1. trinickel boride (Ni3B) [I-4, no. 82]: r²SCAN E above hull 41 meV per atom, cohesive energy 5.24 eV atom⁻¹, DOS at the Fermi level 0.67 per eV per atom, unenhanced Sommerfeld coefficient γ 6.28 mJ/(mol K²), density 8.58 g cm⁻³; vs experimental value: Ni3B (Pnma): Sommerfeld coefficient 11.2 mJ/(mol K²) (single crystal), density 8.17 g/cm³ (298 K)
2. GaAl2PSb2 [P3m1, no. 156]: GGA-PBEsol third-law entropy at 298.15 K 188.88 J/(mol K)
3. ScGaHfO5 [P2/m, no. 10]: PET-MAD, harmonic, at constant volume, on a structure that the potential relaxed and DFT didn't MLIP harmonic C_V(298 K) 150.4 J/(mol K)
4. ZnCrF6 [R-3, no. 148]: r²SCAN+U phonon entropy S_ph(50 K) 13.6 J/(mol K), phonon entropy S_ph(100 K) 48.8 J/(mol K), phonon entropy S_ph(200 K) 123.2 J/(mol K), phonon entropy S_ph(298 K) 183.2 J/(mol K), phonon entropy S_ph(600 K) 308.0 J/(mol K), phonon entropy S_ph(1000 K) 406.4 J/(mol K)
5. La2Mn2C2N [C2/m, no. 12]: r²SCAN E above hull 117 meV per atom, cohesive energy 5.40 eV atom⁻¹, DOS at the Fermi level 0.39 per eV per atom, unenhanced Sommerfeld coefficient γ 6.37 mJ/(mol K²), density 6.97 g cm⁻³
6. Hf6MnZn5 [Immm, no. 71]: r²SCAN E above hull 22 meV per atom, cohesive energy 4.27 eV atom⁻¹, DOS at the Fermi level 0.39 per eV per atom, unenhanced Sommerfeld coefficient γ 10.9 mJ/(mol K²), density 11.61 g cm⁻³, SOC-corrected formation energy -0.213 eV atom⁻¹
7. Ti3Co13 [P-6m2]: PBEsol+DMFT Sommerfeld coefficient γ 109.44 mJ/(mol K²)
8. cotunnite HfO2 [Pnma]: r²SCAN phonon entropy S_ph(50 K) 3.6 J/(mol K), phonon entropy S_ph(100 K) 13.8 J/(mol K), phonon entropy S_ph(200 K) 36.0 J/(mol K), phonon entropy S_ph(298 K) 55.8 J/(mol K), phonon entropy S_ph(600 K) 99.9 J/(mol K), phonon entropy S_ph(1000 K) 136.2 J/(mol K); vs experimental value: HfO2 (phase not stated): standard entropy 59.37 J/(mol K) (298 K)